compound	symmetry	theory	Bader partial charge averaged over Ni sites [e]	Bader partial charge averaged over Si sites [e]
Ni6Si5	P21/m	r2SCAN	-0.47	0.57